PET-OMat-S (machine-learned potential) run on ScHfIrPd (F-43m, #216) finished: volume of the unit cell (Z = 4) = 283.6 Å³
r2SCAN run on 6H hexagonal perovskite Ba3SrTa2O9 finished: conventional cell volume = 495.6 Å³, number of atoms in the cell = 30, volume per atom = 16.52 Å³
r2SCAN run on Sc2PtGe (P2_1/m, #11) finished: cell volume V (Z = 2) = 152.7 Å³
PET-OMat-S (machine-learned potential) run on Pb7SeTe6 (C2/m, #12) finished: unit-cell volume (Z = 2) = 970.8 Å³
r2SCAN run on La2YScO6 (R3, #146) finished: unit cell volume (hexagonal axes, 30 atoms) = 455.3 Å³
r2SCAN run on LaPdAsO (P4/nmm, #129) finished: cell volume (8 atoms) = 149.6 Å³
r2SCAN+U run on SrCoPuO6 (P-31c, #163) finished: volume of the conventional unit cell (Z = 2) = 249.8 Å³
PBEsol run on Y2PdAl (Amm2) finished: unit cell volume (8 atoms) = 182.3 Å³, volume per atom = 22.79 Å³
r2SCAN run on RbPtO6Br (P312, #149) finished: unit cell volume (9 atoms) = 140.9 Å³
r2SCAN run on Sc2SbBi (P6_3/mmc, #194) finished: volume of the conventional unit cell = 212.1 Å³, number of atoms in the cell = 8, volume per atom = 26.51 Å³
PET-OMat-S (machine-learned potential) run on Sc2AlN3 (Cmcm, #63) finished: unit cell volume = 255.6 Å³, number of formula units Z = 4, volume per atom = 10.65 Å³
r2SCAN+rVV10 run on NiVTeS3 (P3m1, #156) finished: conventional cell volume (6 atoms) = 111.7 Å³
r2SCAN run on Sr3H2(BH4)2F2 (Cc, #9) finished: volume of the conventional unit cell (68 atoms) = 745.3 Å³, volume per atom = 10.96 Å³
PBEsol run on YTiB4 (Immm, #71) finished: unit cell volume = 121.3 Å³, number of formula units Z = 2, volume per atom = 10.11 Å³
PBE+D3(BJ) run on InSb (indium antimonide) (I-4m2, #119) finished: unit cell volume = 140.6 Å³, number of formula units Z = 2
LDA run on Mg2Cu (Fm-3m) finished: unit-cell volume = 231.0 Å³, number of formula units Z = 4, volume per atom = 19.25 Å³
r2SCAN run on rock-salt aluminum nitride finished: cell volume (8 atoms) = 66.23 Å³
PBEsol run on AuPbAs (R3m, #160) finished: volume of the unit cell (hexagonal axes, 9 atoms) = 284.6 Å³
r2SCAN run on SnSiGe2 (P3m1, #156) finished: cell volume V = 99.66 Å³, number of formula units Z = 1
PET-OMat-S (machine-learned potential) run on LaPt4In (Cmmm, #65) finished: volume of the conventional unit cell (12 atoms) = 239.7 Å³, volume per atom = 19.97 Å³
PBEsol run on Mg2AlNbO6 (Fm-3m) finished: unit-cell volume = 432.6 Å³, number of formula units Z = 4, volume per atom = 10.81 Å³
GFN1-xTB (tight binding) run on zinc-blende SiGe (F-43m) finished: unit-cell volume = 185.2 Å³, number of atoms in the cell = 8
PBEsol run on Ru2RhAl3 (Cmmm, #65) finished: conventional cell volume = 157.7 Å³, number of atoms in the cell = 12
r2SCAN+rVV10 run on ordered Ge0.8Si0.2 (I4_1/a, #88) finished: cell volume V = 440.0 Å³, number of atoms in the cell = 20